Computed values

Heusler InAu₂Gd by r²SCAN => plasma frequency 5.71 eV, √⟨v_F²⟩ 8.17 ×10⁵ m/s, bulk resistivity × electron mean free path 13.5 ×10⁻¹⁶ Ω m²
SnPu₃Rb₃Te₈ [R-3m, #166] by r2SCAN+rVV10 => plasma frequency 1.09 eV, √⟨v_F²⟩ 1.45 ×10⁵ m/s, bulk resistivity × electron mean free path 138 ×10⁻¹⁶ Ω m², min. plasma freq. 0.20 eV, maximum plasma frequency 1.33 eV, ρλ along the most favorable axis 93.7 ×10⁻¹⁶ Ω m²
Sr2IrPd3Ga4 [P-4m2] by r²SCAN => plasma frequency 4.05 eV, √⟨v_F²⟩ 5.50 ×10⁵ m/s, bulk resistivity × electron mean free path 17.6 ×10⁻¹⁶ Ω m², min. plasma freq. 3.35 eV, maximum plasma frequency 4.36 eV, ρλ along the most favorable axis 14.7 ×10⁻¹⁶ Ω m²
DyZnTl [P63/mmc] by r²SCAN => plasma frequency 3.55 eV, √⟨v_F²⟩ 4.69 ×10⁵ m/s, bulk resistivity × electron mean free path 22.1 ×10⁻¹⁶ Ω m², min. plasma freq. 2.45 eV, maximum plasma frequency 3.98 eV, ρλ along the most favorable axis 18.5 ×10⁻¹⁶ Ω m²